First-principles data

When Mg2Ag5Au (Pbam, No. 55) is calculated with r2SCAN, the field gradient Vzz (Mg) is 0.19 ×10²¹ V/m², the field gradient's asymmetry (Mg) is 0.22, the quadrupole coupling size (Mg) is 0.933 MHz and the highest NQR line (Mg) is 0.277 MHz.

We ran r2SCAN+U on SnWF5 (C2/c) and found that its field gradient Vzz (Sn) is -15.2 ×10²¹ V/m², its field gradient's asymmetry (Sn) is 0.63, its field gradient Vzz (W) is -10.1 ×10²¹ V/m² and its field gradient's asymmetry (W) is 0.45.

We ran r2SCAN on LaScNi2Si2 (P-3m1) and found that its field gradient Vzz (La) is -7.63 ×10²¹ V/m², its field gradient's asymmetry (La) is 0.00, its quadrupole coupling size (La) is 38.0 MHz, its highest NQR line (La) is 8.14 MHz, its field gradient Vzz (Sc) is 1.71 ×10²¹ V/m² and its field gradient's asymmetry (Sc) is 0.00.

When perovskite TmVO3 is calculated with r2SCAN+U, the field gradient Vzz (V) is -8.13 ×10²¹ V/m², the field gradient's asymmetry (V) is 0.23, the quadrupole coupling size (V) is 10.2 MHz and the highest NQR line (V) is 2.18 MHz.

We ran r2SCAN on CaLa5Ga3 (P6_3/mcm, No. 193) and found that its field gradient Vzz (Ca) is -0.05 ×10²¹ V/m², its field gradient's asymmetry (Ca) is 0.00, its quadrupole coupling size (Ca) is 0.046 MHz, its highest NQR line (Ca) is 0.010 MHz, its field gradient Vzz (Ga) is 0.98 ×10²¹ V/m² and its field gradient's asymmetry (Ga) is 0.99.

When Rb2PuBr2Cl4 (C2/m, No. 12) is calculated with r2SCAN+U, the field gradient Vzz (Rb) is 0.54 ×10²¹ V/m², the field gradient's asymmetry (Rb) is 0.04, the quadrupole coupling size (Rb) is 1.73 MHz, the highest NQR line (Rb) is 0.867 MHz, the field gradient Vzz (Br) is 9.84 ×10²¹ V/m² and the field gradient's asymmetry (Br) is 0.01.

When RbYbFeSe3 (Cmcm, No. 63) is calculated with r2SCAN+rVV10, the field gradient Vzz (Rb) is 1.75 ×10²¹ V/m², the field gradient's asymmetry (Rb) is 0.72, the quadrupole coupling size (Rb) is 5.65 MHz, the highest NQR line (Rb) is 3.06 MHz, the field gradient Vzz (Fe) is -6.79 ×10²¹ V/m² and the field gradient's asymmetry (Fe) is 0.44.

We ran r2SCAN on HfB (Cmcm, No. 63) and found that its field gradient Vzz (Hf) is -11.6 ×10²¹ V/m², its field gradient's asymmetry (Hf) is 0.07, its quadrupole coupling size (Hf) is 945 MHz, its highest NQR line (Hf) is 202 MHz, its field gradient Vzz (B) is -0.35 ×10²¹ V/m² and its field gradient's asymmetry (B) is 0.40.

We ran r2SCAN on Rb2NpTa3O12 (R-3m) and found that its field gradient Vzz (Rb) is 0.96 ×10²¹ V/m², its field gradient's asymmetry (Rb) is 0.00, its quadrupole coupling size (Rb) is 3.08 MHz, its highest NQR line (Rb) is 1.54 MHz, its field gradient Vzz (Np) is 4.28 ×10²¹ V/m² and its field gradient's asymmetry (Np) is 0.00.

When LaY2In (Imm2, No. 44) is calculated with r2SCAN, the field gradient Vzz (La) is 16.0 ×10²¹ V/m², the field gradient's asymmetry (La) is 0.57, the quadrupole coupling size (La) is 79.6 MHz, the highest NQR line (La) is 16.5 MHz, the field gradient Vzz (In) is -1.49 ×10²¹ V/m² and the field gradient's asymmetry (In) is 0.77.

We ran r2SCAN on Ba3Au4Ge2 (C2/m) and found that its field gradient Vzz (Ge) is -7.74 ×10²¹ V/m², its field gradient's asymmetry (Ge) is 0.33, its quadrupole coupling size (Ge) is 36.7 MHz and its highest NQR line (Ge) is 6.06 MHz.

When Fe4Pt5 (I4/mmm, No. 139) is calculated with r2SCAN, the field gradient Vzz (Fe) is 1.33 ×10²¹ V/m².